DFT results

| Compound | Space group | Theory | Remark | Result |
|---|---|---|---|---|
| SrMgAl | Imm2 | r²SCAN | - | conventional cell volume (Z = 4) 344.6 Å³; volume per atom 28.72 Å³ |
| Al₃As₄B₃Sb₂ | P3m1 | TM | - | conventional cell volume 234.2 Å³; number of formula units Z 1 |
| MgPb3Se4 | Pm-3m | r²SCAN | - | conventional cell volume 221.6 Å³; number of atoms in the cell 8 |
| AuSe | C2/m | optB88-vdW | - | conventional cell volume 193.1 Å³; number of formula units Z 4 |
| Al₂BeC₂ | P-3m1 | r²SCAN | - | conventional cell volume (Z = 1) 49.24 Å³; volume per atom 9.848 Å³ |
| B1 AlN | - | MACE-MPA-0 (machine-learned potential) | - | conventional cell volume (Z = 4) 66.25 Å³; volume per atom 8.281 Å³ |
| Br₆Li₂Pd | P-31m | SevenNet-l3i5+D3(BJ) (machine-learned potential) | - | conventional cell volume (9 atoms) 220.3 Å³; volume per atom 24.47 Å³ |
| Zn4SSe2Te | I-42m | PET-OMAD-S (machine-learned potential) | - | conventional cell volume 364.8 Å³; number of formula units Z 2 |
| La₃Mg | Pm-3m | r²SCAN | - | conventional cell volume (Z = 1) 135.5 Å³; volume per atom 33.88 Å³ |
| AlGaMg₄O₇ | P6₃/mmc | SevenNet-0 (machine-learned potential) | - | conventional cell volume 293.9 Å³; number of formula units Z 2 |
| La2CuO4 | Cmce | PBEsol | - | conventional cell volume (28 atoms) 373.7 Å³ |
| CuLi₂Si | F-43m | r²SCAN | - | conventional cell volume (16 atoms) 195.8 Å³ |
| lepidocrocite (HFeO2) | Cmcm | PET-OMat-S (machine-learned potential) | not the ground state; doubtful: the cell's symmetry or starting geometry may have kept it from a lower structure | conventional cell volume 145.8 Å³; number of formula units Z 4 |
| RbNa2SbO4 | I-42m | r²SCAN+D3(BJ) | - | conventional cell volume 265.1 Å³; number of atoms in the cell 16 |
| HgMg₃S₆Zn₂ | P3m1 | HSE06 | - | conventional cell volume 267.6 Å³; number of atoms in the cell 12; volume per atom 22.30 Å³ |
| AlCu₂V | Fm-3m | PET-OMat-S (machine-learned potential) | - | conventional cell volume (Z = 4) 209.6 Å³ |
| Cd₂SeTe₃Zn₂ | Amm2 | MS-B86bl | - | conventional cell volume 489.4 Å³; number of formula units Z 2 |
| ordered GaSe₀.₅S₀.₅ | P2/m | PET-OMat-S+D3(BJ) (machine-learned potential) | - | conventional cell volume 184.7 Å³; number of atoms in the cell 8 |
| In₂NiPdTi₂Zn₂ | P-4m2 | HSE06 | - | conventional cell volume (8 atoms) 126.2 Å³; volume per atom 15.78 Å³ |
| α-AlF₃ | - | r²SCAN | - | conventional cell volume (hexagonal axes) 256.7 Å³; number of atoms in the cell 24; volume per atom 10.70 Å³ |
| LuNaSSe | I4₁md | PBE | - | conventional cell volume 368.8 Å³; number of formula units Z 4; volume per atom 23.05 Å³ |
| SbTaTc | F-43m | r²SCAN | - | conventional cell volume (12 atoms) 240.2 Å³; volume per atom 20.02 Å³ |
| Cr₅Fe₂S₈ | P-3m1 | PBE | - | conventional cell volume 234.1 Å³; number of formula units Z 1; volume per atom 15.61 Å³ |
| TlAgFe2Cl8 | R-3 | r²SCAN+U+rVV10 | - | conventional cell volume (hexagonal axes) 917.6 Å³; number of atoms in the cell 36; volume per atom 25.49 Å³ |